Simulation summary

La2 N1 in P-3m1 was studied in r2SCAN+rVV10, where its unscreened Drude ħω_p equals 2.45 eV, its lowest volume plasmon energy Ep equals 11.23 eV, its quasi-static Q_LSPR (−ε1/ε2) at 633 nm equals 0.47, its total solar absorptance of an opaque surface equals 50 %, its daylight transmittance of a 10 nm film equals 55 % and its mean ε2 over 800–2500 nm (interband only, no Drude term) equals 30.

Within r2SCAN, In5 Ir1 Pd4 in P4/mmm is found to have an unscreened Drude ħω_p of 6.40 eV, a lowest volume plasmon energy Ep of 11.82 eV, a quasi-static Q_LSPR (−ε1/ε2) at 633 nm of 0.37, a total solar absorptance of an opaque surface of 35 %, a daylight transmittance of a 10 nm film of 43 % and a spectral width of the hyperbolic regime of 0.00 eV.

Within r2SCAN, CaPt2ZnSi2 in P-3m1 is found to have an unscreened Drude ħω_p of 6.38 eV, a minimum unscreened plasma energy over polarizations of 2.05 eV, a lowest volume plasmon energy Ep of 16.76 eV, a quasi-static Q_LSPR (−ε1/ε2) at 633 nm of 0.30 and a total solar absorptance of an opaque surface of 38 %.

Within r2SCAN, B1 Mg1 Pd1 Pt2 in P4/mmm is found to have an unscreened Drude ħω_p of 4.33 eV, a minimum unscreened plasma energy over polarizations of 4.20 eV, a lowest volume plasmon energy Ep of 15.14 eV, a total solar absorptance of an opaque surface of 44 %, a daylight transmittance of a 10 nm film of 20 % and a spectral width of the hyperbolic regime of 0.00 eV.

Ru1 Y1 Zn2 in P2₁/m was studied in r2SCAN, where its unscreened Drude ħω_p equals 3.44 eV, its minimum unscreened plasma energy over polarizations equals 2.56 eV, its lowest volume plasmon energy Ep equals 14.15 eV, its quasi-static Q_LSPR (−ε1/ε2) at 633 nm equals 0.24, its total solar absorptance of an opaque surface equals 38 % and its daylight transmittance of a 10 nm film equals 25 %.

Fe1 Ir1 Mn1 V1 in F-43m was studied in r2SCAN, where its unscreened Drude ħω_p equals 2.93 eV, its lowest volume plasmon energy Ep equals 14.51 eV, its quasi-static Q_LSPR (−ε1/ε2) at 633 nm equals 0.14, its total solar absorptance of an opaque surface equals 35 %, its daylight transmittance of a 10 nm film equals 13 % and its mean ε2 over 800–2500 nm (interband only, no Drude term) equals 61.

Within r2SCAN, B2 Ga1 Ir5 Mg2 in P4/mbm is found to have an unscreened Drude ħω_p of 4.66 eV, a minimum unscreened plasma energy over polarizations of 3.98 eV, a total solar absorptance of an opaque surface of 47 %, a daylight transmittance of a 10 nm film of 31 % and a mean ε2 over 800–2500 nm (interband only, no Drude term) of 24.

Within r2SCAN, Ag1 Ca4 In12 in Im-3m is found to have an unscreened Drude ħω_p of 4.91 eV, a lowest volume plasmon energy Ep of 11.25 eV, a quasi-static Q_LSPR (−ε1/ε2) at 633 nm of 1.3, a total solar absorptance of an opaque surface of 22 %, a daylight transmittance of a 10 nm film of 24 % and a mean ε2 over 800–2500 nm (interband only, no Drude term) of 71.

Within r2SCAN, Ga4 La1 Nb2 in I4/mmm is found to have an unscreened Drude ħω_p of 3.24 eV, a minimum unscreened plasma energy over polarizations of 2.86 eV, a lowest volume plasmon energy Ep of 15.29 eV, a total solar absorptance of an opaque surface of 47 %, a daylight transmittance of a 10 nm film of 21 % and a spectral width of the hyperbolic regime of 0.00 eV.

Within r2SCAN, Cu15 Ni2 Sr2 in R-3m is found to have an unscreened Drude ħω_p of 4.38 eV, a minimum unscreened plasma energy over polarizations of 4.02 eV, a lowest volume plasmon energy Ep of 7.68 eV, a quasi-static Q_LSPR (−ε1/ε2) at 633 nm of 0.63, a total solar absorptance of an opaque surface of 31 % and a daylight transmittance of a 10 nm film of 29 %.

Within r2SCAN, BaNiZnGa2 in P4/mmm is found to have an unscreened Drude ħω_p of 2.99 eV, a minimum unscreened plasma energy over polarizations of 2.68 eV, a lowest volume plasmon energy Ep of 12.18 eV, a total solar absorptance of an opaque surface of 44 %, a daylight transmittance of a 10 nm film of 18 % and a spectral width of the hyperbolic regime of 0.00 eV.

Within r2SCAN, Mg5 Rh4 Zn1 in P4/mmm is found to have an unscreened Drude ħω_p of 5.63 eV, a minimum unscreened plasma energy over polarizations of 5.06 eV, a lowest volume plasmon energy Ep of 14.99 eV, a quasi-static Q_LSPR (−ε1/ε2) at 633 nm of 0.77, a total solar absorptance of an opaque surface of 30 % and a daylight transmittance of a 10 nm film of 31 %.

Mn4 Mo1 Nb1 in F-43m was studied in r2SCAN, where its unscreened Drude ħω_p equals 1.70 eV, its lowest volume plasmon energy Ep equals 9.44 eV, its total solar absorptance of an opaque surface equals 40 %, its daylight transmittance of a 10 nm film equals 16 % and its mean ε2 over 800–2500 nm (interband only, no Drude term) equals 47.

Mo2Zn2Al7 in C2/m was studied in r2SCAN, where its unscreened Drude ħω_p equals 3.29 eV, its minimum unscreened plasma energy over polarizations equals 2.39 eV, its lowest volume plasmon energy Ep equals 17.47 eV, its total solar absorptance of an opaque surface equals 52 %, its daylight transmittance of a 10 nm film equals 21 % and its spectral width of the hyperbolic regime equals 0.00 eV.

Al3 Ca1 Zn1 in I-4m2 was studied in r2SCAN, where its unscreened Drude ħω_p equals 4.69 eV, its minimum unscreened plasma energy over polarizations equals 2.89 eV, its lowest volume plasmon energy Ep equals 13.17 eV, its total solar absorptance of an opaque surface equals 40 %, its daylight transmittance of a 10 nm film equals 15 % and its spectral width of the hyperbolic regime equals 0.08 eV.

Cu5 Ga2 Sc1 in P4/mmm was studied in r2SCAN, where its unscreened Drude ħω_p equals 5.04 eV, its minimum unscreened plasma energy over polarizations equals 4.54 eV, its lowest volume plasmon energy Ep equals 14.13 eV, its quasi-static Q_LSPR (−ε1/ε2) at 633 nm equals 0.53, its total solar absorptance of an opaque surface equals 39 % and its daylight transmittance of a 10 nm film equals 32 %.